1. Nb2VZn [P4/mmm, #123]: DFT-r2SCAN energy above the convex hull 92 meV atom⁻¹, crystal binding energy relative to isolated atoms 4.78 eV per atom, density of states at the Fermi level 0.85 per eV per atom, bare linear specific-heat coefficient γb 8.04 mJ/(mol K²), crystal density 7.92 g cm⁻³
2. La4IrAu2 [C2/m, #12]: DFT-r2SCAN energy above the convex hull 60 meV atom⁻¹, crystal binding energy relative to isolated atoms 5.00 eV per atom, density of states at the Fermi level 0.88 per eV per atom, bare linear specific-heat coefficient γb 14.56 mJ/(mol K²), crystal density 8.86 g cm⁻³, formation enthalpy with spin-orbit coupling -0.757 eV per atom